First-principles data

With HSE, we obtain for V3SiO6 [I41/amd, #141] a HSE06-calculated average altermagnetic (AM) splitting of opposite-spin bands of 0.002 eV.
Calculations on SrV2O4 [I41/amd, #141] with a test of r2SCAN+U's magnetic order (no splitting calculated) (remark: not an altermagnet) yield a HSE06-calculated average altermagnetic (AM) splitting of opposite-spin bands of 0.000 eV.